Computed values

r²SCAN predicts that amorphous Si67Ca33 oxynitride with 59% N (remark: a learned potential made the glass) has a static dielectric constant of 9.902.
r²SCAN predicts that Si33.4Zr6.9O17.9N41.8 glass (remark: a learned potential made the glass) has a static dielectric constant of 10.803.